Calculated properties

r2SCAN meta-GGA gives IrO$_{3}$ (iridium(VI) oxide) (Pnna) (remark: the magnetic order is undecided) a net magnetic moment of 0.00 μB/formula unit.
r2SCAN meta-GGA predicts that SrCoSc2S6 (Cm) (remark: the magnetic order is undecided) has a net moment per formula unit of 0.00 μB.
r2SCAN meta-GGA gives AuInTe$_{2}$ (R$\bar{3}$m) a magnetic moment of 0.00 μB per formula unit.
HSE06@PBE gives Rb4MoS4 (P-43m) (remark: another spin order may be lower) a magnetic moment per formula unit of 2.00 μB.
BEEF-vdW predicts that VMoO$_{5}$ (vanadyl molybdate) (P4/n) (remark: in its own antiferromagnetic order) has a total magnetic moment of 0.00 μB/formula unit.
r2SCAN meta-GGA predicts that Th2Hg3Sn3 (Pmmm) has a magnetic moment of 0.00 μB per formula unit.
r²SCAN+U predicts that CeNa$_{2}$NiO$_{4}$ (P4$_{1}$22) (remark: the magnetic order is undecided) has a magnetic moment of 2.0 μB per formula unit.
r²SCAN0 gives AlO$_{6}$Ta$_{2}$ (P4$_{2}$/mnm) a net moment of 0.00 μB/formula unit.
r²SCAN+U+rVV10 gives Cl$_{8}$CrGa$_{2}$ (C2/m) a total spin moment per formula unit of 0.00 μB.
r2SCAN meta-GGA gives LuO$_{6}$SbTi (P312) a magnetic moment of 0.00 μB/formula unit.
PBE+U gives Cu2MgWO6 (R3) (remark: another spin order may be lower) a magnetic moment of 2.0 μB per formula unit.
r2SCAN meta-GGA gives Re2NiIr3 (P-62m) a total spin moment per formula unit of 0.00 μB.
r²SCAN+D4 predicts that Au5SeS2 (C2/m) has a magnetic moment of 0.00 μB/formula unit.
r2SCAN meta-GGA predicts that AgCr$_{2}$O$_{4}$ (Fd$\bar{3}$m) has a total magnetic moment per formula unit of 5.00 μB.
r2SCAN meta-GGA predicts that NpO$_{6}$Yb$_{2}$ (P4$_{2}$/mnm) has a net magnetic moment of 0.00 μB/formula unit.
r2SCAN meta-GGA predicts that Al$_{2}$C$_{4}$GdSi$_{2}$ (P$\bar{3}$m1) has a magnetic moment per formula unit of 0.00 μB.